compound, symmetry, theory, modulus of elasticity (HSE06) [GPa], G_HSE06 [GPa], bulk modulus of elasticity [GPa]
chalcopyrite LiInSe2, "I-42d, tetragonal", HSE06 hybrid DFT, 40, 15, 33.5